First-principles data

At the PBEsol+U+V (U and V by linear response) level, MnCrRuO6 [P42nm] (element: Ru) shows a largest magnetic moment on any atom calculated with PBEsol+U+V of 2.74 μ_B.